Ag3S2 [Fdd2] was studied in r²SCAN, where its product of resistivity and electron mean free path along the least favourable axis equals 112 ×10⁻¹⁶ Ω m².

orthorhombic Mg2RuIrP2 [Ibam, #72] was studied in r²SCAN, where its product of resistivity and electron mean free path along the least favourable axis equals 30.8 ×10⁻¹⁶ Ω m².

Within r²SCAN, orthorhombic ScZrGa4 [Imm2, #44] is found to have a product of resistivity and electron mean free path along the least favourable axis of 31.4 ×10⁻¹⁶ Ω m².

Within r²SCAN, rhombohedral Zr2CrCo3 [R-3m, #166] is found to have a product of resistivity and electron mean free path along the least favourable axis of 15.0 ×10⁻¹⁶ Ω m² and a spin polarization of the current of 17 %.

Within r²SCAN, monoclinic Y2GaSi2 [C2/m, #12] is found to have a product of resistivity and electron mean free path along the least favourable axis of 36.0 ×10⁻¹⁶ Ω m².

tetragonal La2RuPt3Ga4 [P-4m2, #115] was studied in r²SCAN, where its product of resistivity and electron mean free path along the least favourable axis equals 33.0 ×10⁻¹⁶ Ω m².

orthorhombic TaWS4 [Cmm2, #35] was studied in r²SCAN+rVV10, where its product of resistivity and electron mean free path along the least favourable axis equals 341 ×10⁻¹⁶ Ω m².

hexagonal ordered Mg0.5Zn0.5Ag3 [P-6m2, #187] was studied in r²SCAN, where its product of resistivity and electron mean free path along the least favourable axis equals 13.1 ×10⁻¹⁶ Ω m².

Within r²SCAN, orthorhombic Mn5NiPd6 [Immm, #71] is found to have a product of resistivity and electron mean free path along the least favourable axis of 31.0 ×10⁻¹⁶ Ω m².

Y3Au2Cd3 [P-62m] was studied in r²SCAN, where its product of resistivity and electron mean free path along the least favourable axis equals 18.5 ×10⁻¹⁶ Ω m².

Within r²SCAN, Y6P3TeS2 [C2/m] is found to have a product of resistivity and electron mean free path along the least favourable axis of 29.0 ×10⁻¹⁶ Ω m².

Within r²SCAN, La5Sc2Mg [I4mm] is found to have a product of resistivity and electron mean free path along the least favourable axis of 24.5 ×10⁻¹⁶ Ω m².

Within r²SCAN, monoclinic HfZr5P6 [C2/m, #12] is found to have a product of resistivity and electron mean free path along the least favourable axis of 11.7 ×10⁻¹⁶ Ω m².

Within r²SCAN, tetragonal Ti6CuZn [P4/mmm, #123] is found to have a product of resistivity and electron mean free path along the least favourable axis of 20.0 ×10⁻¹⁶ Ω m².

rhombohedral Hf2InP [R3m, #160] was studied in r²SCAN, where its product of resistivity and electron mean free path along the least favourable axis equals 23.3 ×10⁻¹⁶ Ω m².

Ir2HfAl [P4/mmm] was studied in r²SCAN, where its product of resistivity and electron mean free path along the least favourable axis equals 13.1 ×10⁻¹⁶ Ω m².

tetragonal La2Ni3AuGa4 [P-4m2, #115] was studied in r²SCAN, where its product of resistivity and electron mean free path along the least favourable axis equals 22.0 ×10⁻¹⁶ Ω m².

tetragonal Sr2Ta2O5N [P4/mmm, #123] was studied in r²SCAN, where its product of resistivity and electron mean free path along the least favourable axis equals 21.7 ×10⁻¹⁶ Ω m².

rhombohedral Y2AsS [R-3m, #166] was studied in r²SCAN, where its product of resistivity and electron mean free path along the least favourable axis equals 18.3 ×10⁻¹⁶ Ω m².

Y8AgGe5 [I-4] was studied in r²SCAN, where its product of resistivity and electron mean free path along the least favourable axis equals 85.1 ×10⁻¹⁶ Ω m².

Within r²SCAN+rVV10, rhombohedral Y2PdTe [R3m, #160] is found to have a product of resistivity and electron mean free path along the least favourable axis of 50.0 ×10⁻¹⁶ Ω m².

Within r²SCAN, tetragonal Tb2Au2In [P4/mbm, #127] is found to have a product of resistivity and electron mean free path along the least favourable axis of 27.1 ×10⁻¹⁶ Ω m².

Within r²SCAN, orthorhombic Sr3Ir3Zn [Cmcm, #63] is found to have a product of resistivity and electron mean free path along the least favourable axis of 34.0 ×10⁻¹⁶ Ω m² and a spin polarization of the current of -14 %.

tetragonal CaRh2Ga2 [P4/mbm, #127] was studied in r²SCAN, where its product of resistivity and electron mean free path along the least favourable axis equals 18.9 ×10⁻¹⁶ Ω m².

orthorhombic MgPd6Ga [Cmmm, #65] was studied in r²SCAN, where its product of resistivity and electron mean free path along the least favourable axis equals 16.8 ×10⁻¹⁶ Ω m².

Within r²SCAN, Ti4Nb4Pt [Fmmm] is found to have a product of resistivity and electron mean free path along the least favourable axis of 20.0 ×10⁻¹⁶ Ω m².

Within r²SCAN, orthorhombic Pt3AgZn4 [Pmmm, #47] is found to have a product of resistivity and electron mean free path along the least favourable axis of 15.2 ×10⁻¹⁶ Ω m².

HfTaB2 [Amm2] was studied in r²SCAN, where its product of resistivity and electron mean free path along the least favourable axis equals 21.8 ×10⁻¹⁶ Ω m².

Within r²SCAN+rVV10, monoclinic Rb2PaNpTe4 [P2/m, #10] is found to have a product of resistivity and electron mean free path along the least favourable axis of 359 ×10⁻¹⁶ Ω m² and a spin polarization of the current of 100 %.

Within r²SCAN, Sc2ZrIr3 [P4/mmm] is found to have a product of resistivity and electron mean free path along the least favourable axis of 25.8 ×10⁻¹⁶ Ω m².

Within r²SCAN, tetragonal SrRh4P2 [P4_2/mnm, #136] is found to have a product of resistivity and electron mean free path along the least favourable axis of 24.7 ×10⁻¹⁶ Ω m².

Within r²SCAN, Zr2NiRh [Amm2] is found to have a product of resistivity and electron mean free path along the least favourable axis of 15.0 ×10⁻¹⁶ Ω m².